Task: estimate the r2SCAN result for ordered Ge<sub>0.5</sub>Si<sub>0.5</sub>S<sub>2</sub> (space group I-4).
Answer: cell volume V (12 atoms) 279.2 Å³